{"formula": "Sc4Rh2Pd", "sg": "R-3m", "xc": "DFT (r2SCAN)", "real part of the dielectric constant at a wavelength of 633 nm": -2.1, "optical dielectric constant (imaginary part, 633 nm)": 16}
{"formula": "LaTiPt2Cu", "sg": "I-4m2", "xc": "DFT (r2SCAN)", "real part of the dielectric constant at a wavelength of 633 nm": 5.1, "optical dielectric constant (imaginary part, 633 nm)": 17}
{"formula": "Sc2Nb2C3", "sg": "C2/m", "xc": "DFT (r2SCAN)", "real part of the dielectric constant at a wavelength of 633 nm": 4.1, "optical dielectric constant (imaginary part, 633 nm)": 14}
{"formula": "Y5RhSe4", "sg": "I4/mmm", "xc": "DFT (r2SCAN)", "real part of the dielectric constant at a wavelength of 633 nm": 0.26, "optical dielectric constant (imaginary part, 633 nm)": 5.3}
{"formula": "Y2Sb", "sg": "I4/mmm", "xc": "r2SCAN+rVV10", "real part of the dielectric constant at a wavelength of 633 nm": 4.5, "optical dielectric constant (imaginary part, 633 nm)": 9.2}
{"formula": "MgRuPtAl", "sg": "F-43m", "xc": "DFT (r2SCAN)", "real part of the dielectric constant at a wavelength of 633 nm": -1.8, "optical dielectric constant (imaginary part, 633 nm)": 18}
{"formula": "Ca3Zn7Ga4", "sg": "C2/m", "xc": "DFT (r2SCAN)", "real part of the dielectric constant at a wavelength of 633 nm": -11, "optical dielectric constant (imaginary part, 633 nm)": 25}
{"formula": "Sc3MnRh4", "sg": "R-3m", "xc": "DFT (r2SCAN)", "real part of the dielectric constant at a wavelength of 633 nm": -5.4, "optical dielectric constant (imaginary part, 633 nm)": 15}
{"formula": "Sc2TaRu3", "sg": "Cmmm", "xc": "DFT (r2SCAN)", "real part of the dielectric constant at a wavelength of 633 nm": 6.5, "optical dielectric constant (imaginary part, 633 nm)": 24}
{"formula": "Mg4TaPd15", "sg": "P4/mmm", "xc": "DFT (r2SCAN)", "real part of the dielectric constant at a wavelength of 633 nm": -2.5, "optical dielectric constant (imaginary part, 633 nm)": 25}
{"formula": "YAu2GaAl", "sg": "P4/nmm", "xc": "DFT (r2SCAN)", "real part of the dielectric constant at a wavelength of 633 nm": -6.4, "optical dielectric constant (imaginary part, 633 nm)": 15}
{"formula": "Y2Cu4Zn3Al", "sg": "P-4m2", "xc": "DFT (r2SCAN)", "real part of the dielectric constant at a wavelength of 633 nm": -13, "optical dielectric constant (imaginary part, 633 nm)": 7.7}
{"formula": "B2 TiOs", "sg": "Pm-3m", "xc": "DFT (r2SCAN)", "real part of the dielectric constant at a wavelength of 633 nm": 39, "optical dielectric constant (imaginary part, 633 nm)": 27}
{"formula": "PrNi4B", "sg": "P6/mmm", "xc": "DFT (r2SCAN)", "real part of the dielectric constant at a wavelength of 633 nm": -7.3, "optical dielectric constant (imaginary part, 633 nm)": 26}
{"formula": "SrPt2AlSi", "sg": "I-4m2", "xc": "DFT (r2SCAN)", "real part of the dielectric constant at a wavelength of 633 nm": -15, "optical dielectric constant (imaginary part, 633 nm)": 15}
{"formula": "V2MnNi9", "sg": "P4/mmm", "xc": "DFT (r2SCAN)", "real part of the dielectric constant at a wavelength of 633 nm": -3.7, "optical dielectric constant (imaginary part, 633 nm)": 46}
{"formula": "Mg2Au4ZnAl", "sg": "R-3m", "xc": "DFT (r2SCAN)", "real part of the dielectric constant at a wavelength of 633 nm": -20, "optical dielectric constant (imaginary part, 633 nm)": 29}
{"formula": "Ba4AuBi2As2", "sg": "C2/m", "xc": "r2SCAN+rVV10", "real part of the dielectric constant at a wavelength of 633 nm": 12, "optical dielectric constant (imaginary part, 633 nm)": 11}
{"formula": "La2Ni9Al16", "sg": "Immm", "xc": "DFT (r2SCAN)", "real part of the dielectric constant at a wavelength of 633 nm": 1.3, "optical dielectric constant (imaginary part, 633 nm)": 19}
{"formula": "DyNi3Al9", "sg": "R32", "xc": "DFT (r2SCAN)", "real part of the dielectric constant at a wavelength of 633 nm": 12, "optical dielectric constant (imaginary part, 633 nm)": 21}
{"formula": "Rh4InBi12", "sg": "Im-3", "xc": "r2SCAN+rVV10", "real part of the dielectric constant at a wavelength of 633 nm": -0.90, "optical dielectric constant (imaginary part, 633 nm)": 34}
{"formula": "VHSe", "sg": "P21/m", "xc": "r2SCAN+rVV10", "real part of the dielectric constant at a wavelength of 633 nm": 10, "optical dielectric constant (imaginary part, 633 nm)": 7.3}
{"formula": "ScRuAl", "sg": "Pnma", "xc": "DFT (r2SCAN)", "real part of the dielectric constant at a wavelength of 633 nm": 2.3, "optical dielectric constant (imaginary part, 633 nm)": 22}
{"formula": "AuZnIn2", "sg": "Amm2", "xc": "DFT (r2SCAN)", "real part of the dielectric constant at a wavelength of 633 nm": -34, "optical dielectric constant (imaginary part, 633 nm)": 24}
{"formula": "PtAg6Au8", "sg": "R-3", "xc": "DFT (r2SCAN)", "real part of the dielectric constant at a wavelength of 633 nm": -10, "optical dielectric constant (imaginary part, 633 nm)": 9.9}
{"formula": "Zr2GaSi", "sg": "Amm2", "xc": "DFT (r2SCAN)", "real part of the dielectric constant at a wavelength of 633 nm": 6.2, "optical dielectric constant (imaginary part, 633 nm)": 20}
{"formula": "ScNbB4", "sg": "Immm", "xc": "DFT (r2SCAN)", "real part of the dielectric constant at a wavelength of 633 nm": -1.1, "optical dielectric constant (imaginary part, 633 nm)": 20}
{"formula": "CaRh2Ge2", "sg": "P4/nmm", "xc": "DFT (r2SCAN)", "real part of the dielectric constant at a wavelength of 633 nm": -9.7, "optical dielectric constant (imaginary part, 633 nm)": 13}
{"formula": "La5Ni2Pd5", "sg": "C2/m", "xc": "DFT (r2SCAN)", "real part of the dielectric constant at a wavelength of 633 nm": -1.7, "optical dielectric constant (imaginary part, 633 nm)": 18}
{"formula": "Zr4N5", "sg": "I4/m", "xc": "DFT (r2SCAN)", "real part of the dielectric constant at a wavelength of 633 nm": 6.0, "optical dielectric constant (imaginary part, 633 nm)": 1.7}
{"formula": "NbVW6", "sg": "P4/mmm", "xc": "DFT (r2SCAN)", "real part of the dielectric constant at a wavelength of 633 nm": -2.3, "optical dielectric constant (imaginary part, 633 nm)": 24}
{"formula": "YPd3Ag2", "sg": "Cmmm", "xc": "DFT (r2SCAN)", "real part of the dielectric constant at a wavelength of 633 nm": 1.0, "optical dielectric constant (imaginary part, 633 nm)": 15}